First-principles data

SrPdMnGe2 [I-4m2] was studied in PET-OMat-S (machine-learned potential), where its unit cell volume equals 190.9 Å³ and its number of atoms in the cell equals 10.

Li2PdCl6 [P-1] was studied in r2SCAN+rVV10, where its unit cell volume equals 762.1 Å³ and its number of formula units Z equals 4.

NiMn [R-3m] was studied in r2SCAN (remark: doubtful), where its unit cell volume (hexagonal axes, Z = 3) equals 62.23 Å³.

Within r2SCAN, YCd3 [Fm-3m] is found to have a unit cell volume of 362.6 Å³ and a number of formula units Z of 4.

Within SevenNet-0 (machine-learned potential), Fe2Co5Pt3 [P3m1] is found to have a unit cell volume (10 atoms) of 128.9 Å³.

antiperovskite Ca3SbN was studied in PW91, where its unit cell volume equals 114.7 Å³ and its number of atoms in the cell equals 5.

Mg4IrPdIn2 [P-6m2] was studied in HSE06, where its unit cell volume equals 156.5 Å³ and its number of formula units Z equals 1.

Within PBEsol, rock salt SnS is found to have a unit cell volume of 189.5 Å³ and a number of formula units Z of 4.